Computed values

| crystal | space group | functional | result |
|---|---|---|---|
| MgSn5 | R32 | DFT-LDA | conventional cell volume (hexagonal axes) 448.9 Å³; number of formula units Z 3 |
| Y3CoAl3 | C2/m | r2SCAN meta-GGA | unit cell volume (28 atoms) 621.6 Å³ |
| ordered InSb0.125As0.875 | F-43m | HSE06+D3 | unit-cell volume 1796 Å³; number of atoms in the cell 64; volume per atom 28.06 Å³ |
| NbMo2 | Fmmm | vdW-DF2 | volume of the conventional unit cell (12 atoms) 210.0 Å³ |